{"compound": "PbPdF4", "space_group": "I4/mcm", "method": "r²SCAN", "average electron effective mass [m₀]": 1.40}
{"compound": "Ba3SSe2", "space_group": "C2/c", "method": "GGA-PBEsol", "softest optical mode frequency at q = 0 (negative if unstable) [cm⁻¹]": 65.06, "⟨ε_∞⟩": 5.334, "average lattice thermal conductivity at room temperature [W/(m K)]": 3.905, "isotropic average of the lattice thermal conductivity tensor at room temperature in the absence of isotopic disorder [W/(m K)]": 3.935, "mean long-wavelength refractive index": 2.310}
{"compound": "HgCdS2", "space_group": "Pmn21", "system": "Li on Hg's site, in the growth that favours it most", "method": "r²SCAN+rVV10 with HSE06 band edges", "formation energy for E_F in the middle of the band gap [eV]": 0.33}
{"compound": "CaLaFeTaO6", "space_group": "Pc", "method": "r²SCAN+U shifted to the HSE06 gap", "photon energy at which the direct absorption coefficient reaches 1 μm⁻¹ [eV]": 3.20, "calculated absorption threshold measured from the band-gap energy [eV]": 0.14, "photon energy at which the direct absorption coefficient reaches 10 μm⁻¹ [eV]": 4.85, "direct contribution to the absorption coefficient at 589 nm [per μm]": 0.00, "theoretical maximum power conversion efficiency of a 0.5 μm thick solar cell from direct absorption [%]": 2.5}
{"compound": "ScHfGaGe3", "space_group": "Amm2", "method": "r²SCAN", "shear modulus μ [GPa]": 71, "Young's modulus (Y) [GPa]": 173}
{"compound": "NaMn6(P3O10)(P2O7)2", "space_group": "P2_1/m", "method": "r²SCAN+U", "average electron effective mass [m₀]": 0.51}
{"compound": "NbNiTe2", "space_group": "P21/c", "method": "HSE06", "calculated fundamental gap including spin–orbit effects [eV]": 0.00}
{"compound": "V3B2", "space_group": "P4/mbm", "system": "boron self-interstitial (B_i)", "method": "r²SCAN", "E_bind (single B interstitial) [eV]": -2.21, "relaxation volume of one B interstitial [Å³]": 8.6, "change in total magnetization of the cell upon insertion of one B atom [μB]": 0.00}
{"compound": "Na2SiSe3", "space_group": "Cmc2_1", "method": "HSE06", "calculated minimum direct band gap [eV]": 3.430, "hole effective mass m_h* harmonically averaged over directions [m₀]": 1.002}
{"compound": "Ba5Ta4O15", "space_group": "P-3m1", "method": "HSEsol", "unit-cell parameter a [Å]": 5.740, "c-axis length [Å]": 11.730, "measured": "a = 5.776, c = 11.82 Å (5H)"}
{"compound": "MoPt12Zn3", "space_group": "P4/mmm", "method": "r²SCAN", "ρ × λ (worst axis) [×10⁻¹⁶ Ω m²]": 23.6, "spin polarisation of the current [%]": 2}
{"compound": "NaDyPd6O8", "space_group": "Pm-3", "method": "r²SCAN", "remark": "without LO-TO splitting", "highest Γ-point phonon frequency [cm⁻¹]": 589}
{"compound": "Zr2Ir2Al3Ga", "space_group": "Cm", "system": "+3% biaxial strain in the (010) plane", "method": "r²SCAN", "density of states within about 0.2 eV of the Fermi energy [states/eV per atom]": 0.398, "E_strain [meV/atom]": 17.71, "mean in-plane stress σ_∥ (positive = tensile) [GPa]": 5.172}
{"compound": "Pd2Si (10-10) on a BeSe (110) substrate", "method": "r²SCAN+rVV10", "remark": "this method failed a lab check: work of separation", "separation work [J m-2]": 0.793}
{"compound": "PbGaNpO5", "space_group": "C2/c", "method": "r²SCAN shifted to the HSE06 gap", "photon energy at which the direct absorption coefficient reaches 1 μm⁻¹ [eV]": 3.12, "calculated absorption threshold measured from the band-gap energy [eV]": 0.22, "photon energy at which the direct absorption coefficient reaches 10 μm⁻¹ [eV]": 5.28, "direct contribution to the absorption coefficient at 589 nm [per μm]": 0.00, "theoretical maximum power conversion efficiency of a 0.5 μm thick solar cell from direct absorption [%]": 3.3}
{"compound": "Hf2Sn4Ta2O13", "space_group": "C222_1", "method": "r²SCAN", "ΔH_f [eV/atom]": -2.6}
{"compound": "AgCdInS3", "space_group": "Cc", "method": "r²SCAN", "average volume per atom [Å³ per atom]": 25}
{"compound": "CaYSi4", "space_group": "I-4m2", "method": "r²SCAN", "density of states at the Fermi energy [per eV per atom]": 0.32}
{"compound": "Al4TiO8", "space_group": "C2/m", "system": "O vacancy, site 4i at 0.36 0 0.54, in the growth that favours it most", "method": "r²SCAN with HSE06 band edges", "remark": "further charges may be stable", "formation energy for E_F in the middle of the band gap [eV]": -1.24}
{"compound": "P63/mmc Al5C3N(0001) on P-3m1 Pd3P2S8(0001)", "method": "r²SCAN+rVV10", "separation work [J m-2]": 0.12, "minimum atom–atom distance between film and substrate [Å]": 2.75, "interface dipole potential step ΔV [eV]": -0.35}
{"compound": "Mg5Bi", "space_group": "P-62m", "system": "(10-10) surface, 4.8 Å film", "method": "r²SCAN", "avg. NN distance r_NN [Å]": 3.085, "separation of the film's two opposite outermost atomic planes [Å]": 3.172, "shortest interatomic contact [Å]": 3.053}
{"compound": "Au3Cu", "space_group": "Pm-3m", "system": "+2% biaxial strain in the (111) plane", "method": "TM", "calculated VBM–CBM gap [eV]": 0.0, "measured": "unstrained Au3Cu (ordered L1_2, Pm-3m): band gap = 0 eV (metallic, no gap)"}
{"compound": "Y3Pt2AuIn3", "space_group": "P-62m", "method": "r²SCAN", "optical dielectric constant (real part, 633 nm)": 6.2, "imaginary part of the dielectric function at 633 nm": 23}
{"compound": "AgSn2TeSe3", "space_group": "R-3m", "method": "r²SCAN+rVV10", "ΔH_f [eV/atom]": -0.3}
{"compound": "Ba2ZnGa7", "space_group": "P-4m2", "method": "r²SCAN", "average interband ε₂ between 800 and 2500 nm": 30}
{"compound": "MgIn2SnAs4", "space_group": "I-42m", "system": "arsenic-site carbon (C_As)", "method": "r²SCAN+rVV10 with HSE06 band edges", "transition level ε(0/1-) measured from the VBM [eV]": 0.03, "transition level ε(0/1-) measured down from the CBM [eV]": 0.89}
{"compound": "IrIn2BiO8", "space_group": "Cmmm", "system": "-0.8% biaxial strain in the (001) plane", "method": "GGA-PBEsol", "net spin moment [Bohr magnetons per atom]": 0.1}
{"compound": "4H-silicon carbide", "system": "carbon-on-silicon antisite defect neighboring silicon-site titanium (C_Si–Ti_Si)", "method": "HSE06", "transition level ε(0/1-) measured from the VBM [eV]": 2.83, "transition level ε(0/1-) measured down from the CBM [eV]": 0.31}
{"compound": "YAlO3 (yttrium orthoaluminate)", "space_group": "R-3c", "method": "r²SCAN", "rms vibrational amplitude of yttrium along a single axis at T = 0 K [Å]": 0.038, "rms vibrational amplitude of aluminum along a single axis at T = 0 K [Å]": 0.040, "rms vibrational amplitude of oxygen along a single axis at T = 0 K [Å]": 0.055}
{"compound": "Cmcm ZrSi(010) on Pa-3 CoS2(100)", "method": "r²SCAN+rVV10", "separation work [J m-2]": 1.71, "minimum atom–atom distance between film and substrate [Å]": 2.47, "V_CPD [eV]": -0.25}
{"compound": "Na2Ni(SeO4)2·2H2O", "space_group": "P-1", "method": "r²SCAN+U", "bulk modulus K [GPa]": 50}
{"compound": "MgHgSn2As4", "space_group": "I-4", "method": "HSE06", "calculated minimum direct band gap [eV]": 0.434}